{"formula": "PuCaCl6", "sg": "R-3, No. 148", "xc": "r2SCAN+U", "site moments (Pu) [μB]": 3.87}
{"formula": "Pt2AuZn", "sg": "R-3m", "xc": "DFT (r2SCAN)", "electrons per atom (filled shells, Pt 5d)": 9.2, "band centre from the Fermi level (filled shells, Pt 5d) [eV]": -3.23, "electrons per atom (filled shells, Au 5d)": 9.7, "band centre from the Fermi level (filled shells, Au 5d) [eV]": -4.33, "electrons per atom (filled shells, Zn 3d)": 10, "band centre from the Fermi level (filled shells, Zn 3d) [eV]": -7.54}
{"formula": "InCl2Br", "sg": "C2/m", "case": "+4.5% shear strain between [010] and [001]", "xc": "HSE06+D3", "lowest optical phonon at the zone centre (negative if imaginary) [cm⁻¹]": 54.85}
{"formula": "CdI2-type HfS2", "xc": "r2SCAN and r2SCAN+rVV10", "highest polar longitudinal frequency [cm-1]": 329}
{"formula": "InAu4Sb", "sg": "Cm, No. 8", "xc": "DFT (r2SCAN)", "states at the Fermi level per eV per atom of its element (Au 5d)": 0.075, "states at the Fermi level per eV per atom of its element (In 5s)": 0.13, "states at the Fermi level per eV per atom of its element (In 5p)": 0.33, "states at the Fermi level per eV per atom of its element (Sb 5s)": 0.029, "states at the Fermi level per eV per atom of its element (Sb 5p)": 0.40}
{"formula": "Nb4TiTa4", "sg": "Fmmm, No. 69", "xc": "DFT-PBEsol", "volume [Å³/atom]": 17}
{"formula": "Tl3Cs2Sb", "sg": "C2/c, No. 15", "xc": "DFT (r2SCAN)", "states at the Fermi level per eV per atom of its element (Tl 6s)": 0.029, "states at the Fermi level per eV per atom of its element (Tl 6p)": 0.41, "states at the Fermi level per eV per atom of its element (Sb 5s)": 0.011, "states at the Fermi level per eV per atom of its element (Sb 5p)": 0.70}
{"formula": "Al0.3125Ga0.6875N/Al0.125Ga0.875N on GaN(0001)", "xc": "HSE06 + spin-orbit coupling", "electron barrier from the first layer into the second [eV]": -0.217, "computed first layer's gap [eV]": 3.80, "computed second layer's gap [eV]": 3.47}
{"formula": "C12H10Br6CuN2O2", "sg": "P21/c, No. 14", "xc": "r2SCAN+rVV10", "site moments (Cu) [μB]": 0.63, "site moments (O) [μB]": 0.06}
{"formula": "C16H8N2", "sg": "P-1", "case": "at 4 GPa", "xc": "SCC-DFTB+LJ (tight binding)", "remark": "doubtful", "mean electron effective mass [m_e]": 4.93}
{"formula": "Co3Ta2Ge", "sg": "P63/mmc, No. 194", "xc": "DFT (r2SCAN)", "resistivity times mean free path along worst axis [×10⁻¹⁶ Ω m²]": 20.4}
{"formula": "Ag8Cu4Sr", "sg": "I4/mmm, No. 139", "xc": "DFT (r2SCAN)", "resistivity times mean free path along worst axis [×10⁻¹⁶ Ω m²]": 13.7}
{"formula": "Sc2Ru5GaSi2", "sg": "P4/mbm", "xc": "DFT (r2SCAN)", "electrons per atom (filled shells, Ga 4p)": 2.2, "band centre from the Fermi level (filled shells, Ga 4p) [eV]": -3.03, "electrons per atom (filled shells, Si 3p)": 2.6, "band centre from the Fermi level (filled shells, Si 3p) [eV]": -4.20}
{"formula": "rhombohedral Te4O9(0001) covered by cubic SiC2N4(111)", "xc": "r2SCAN+rVV10 with HSE06 band edges", "valence offset (film less substrate) [eV]": 0.61, "conduction offset (film less substrate) [eV]": 2.56}
{"formula": "Mg3SnSi2O8", "sg": "C2/m", "case": "+1% biaxial strain in the (100) plane", "xc": "DD-RSH-CAM", "computed band gap [eV]": 4.4}
{"formula": "CdMgS2", "sg": "Cm, No. 8", "xc": "DFT (r2SCAN)", "elastic constant (C11) [GPa]": 96.6, "elastic constant (C12) [GPa]": 39.0, "elastic constant (C13) [GPa]": 44.8, "elastic constant (C22) [GPa]": 92.1, "elastic constant (C23) [GPa]": 50.1, "elastic constant (C33) [GPa]": 84.3}
{"formula": "Ir5Cr", "sg": "Cmmm, No. 65", "xc": "DFT (r2SCAN)", "site moments (Cr) [μB]": 2.27}
{"formula": "metanatrolite (Al2Na2Si3O10)", "sg": "C2, No. 5", "xc": "DFT (r2SCAN)", "elastic constant (C11) [GPa]": 64.9, "elastic constant (C12) [GPa]": 23.3, "elastic constant (C13) [GPa]": 31.5, "elastic constant (C22) [GPa]": 117, "elastic constant (C23) [GPa]": 19.3, "elastic constant (C33) [GPa]": 72.3}
{"formula": "C14 Laves phase V2Ta", "case": "(10-10) facet, thickness t = 13.1 Å", "xc": "hybrid DFT (HSE06)", "remark": "doubtful: it includes the strain energy of another functional's geometry", "surface energy [J/m2]": 3.0}
{"formula": "ZnMgS2", "sg": "P3m1, No. 156", "case": "pressure: 2 GPa", "xc": "PET-OMat-S (machine-learned potential)", "volume [Å³/atom]": 21}
{"formula": "Zn2HgSe3", "sg": "Cc, No. 9", "xc": "r2SCAN+rVV10", "bulk modulus [GPa]": 63}
{"formula": "InCe3K3Se8", "sg": "R-3m, No. 166", "xc": "r2SCAN+rVV10", "spin polarisation of current [%]": 100}
{"formula": "Sc3RbS4", "sg": "P63/mmc, No. 194", "xc": "DFT (r2SCAN)", "density [g/cm³]": 3.48, "energy above competing phases [meV/atom]": 12, "cohesive energy [eV/atom]": 5.13, "states at Fermi level [per eV per atom]": 0.45}
{"formula": "AcSr3Sb2N", "sg": "Immm, No. 71", "xc": "r2SCAN + spin-orbit coupling", "valence spin splitting [meV]": 0.00, "valence spin splitting coefficient α [eV Å]": 0.00, "conduction spin splitting [meV]": 0.00, "conduction spin splitting coefficient α [eV Å]": 0.00}
{"formula": "Sr2Li3NaO4", "sg": "Cm, No. 8", "xc": "DFT-PBEsol", "mean electronic relative permittivity": 3.432, "long-wavelength refractive index (mean over directions)": 1.853}
{"formula": "Nb6Mg3O11", "sg": "P-3m1, No. 164", "xc": "DFT (r2SCAN)", "Fröhlich coupling α of the electrons": 1.10, "binding of the electrons' large polaron [meV]": 84.6, "Fröhlich coupling α of the holes": 1.38, "binding of the holes' large polaron [meV]": 106.4, "mass of the holes' large polaron [mₑ]": 2.475}
{"formula": "Rh3La2Ge", "sg": "R-3m, No. 166", "case": "(0001) in-plane biaxial strain of -4.5%", "xc": "DFT-PBEsol", "lowest optical phonon at the zone centre (negative if imaginary) [cm⁻¹]": 57.24}
{"formula": "TaY5N6", "sg": "C2/m, No. 12", "xc": "DFT (r2SCAN)", "colour CIELAB (L*)": 34, "colour CIELAB (a*)": 29, "colour CIELAB (b*)": -28, "colour CIELAB (C*)": 40}
{"formula": "BaAl2Si2", "sg": "Pnma", "case": "(101) surface, ending in Si over Ba and, on the other side, ending in Al over Si, Si, Al and Si", "xc": "DFT (r2SCAN)", "mean surface energy [J/m²]": 1.00, "mean tensile surface stress averaged over directions [N/m]": 0.4}
{"formula": "Sn3O4", "sg": "P42/mbc, No. 135", "xc": "DFT (r2SCAN)", "computed least direct gap [eV]": 1.94, "computed band gap with spin-orbit coupling [eV]": 1.85, "measured": "Sn3O4 (phase not stated): optical gap = 2.62 eV (hydrothermally grown microspheres)"}
{"formula": "Hf5P6", "sg": "C2/m, No. 12", "xc": "DFT (r2SCAN)", "plasma frequency [eV]": 4.52, "rms Fermi velocity [×10⁵ m/s]": 7.23, "resistivity times mean free path [×10⁻¹⁶ Ω m²]": 17.9, "lowest plasma frequency [eV]": 4.26, "highest plasma frequency [eV]": 4.70, "resistivity times mean free path along best axis [×10⁻¹⁶ Ω m²]": 16.6}
{"formula": "CaW2Si2C", "sg": "P4/mmm", "xc": "DFT (r2SCAN)", "interband ε2 (3 eV)": 13, "interband ε2 (5 eV)": 9.7}